Calculated properties

Compound & Symmetry & Theory & Optimised power factor S²σ for hole doping (directional mean, model calibrated on full matrix elements) [μW/(cm K²)] \\
\hline
AgAl$_{3}$Sb$_{2}$Te$_{2}$ & P$\bar{4}$m2 & a model fitted to full electron-phonon transport (PBEsol, on bands fitted to HSE06's, with spin-orbit coupling) & 12 \\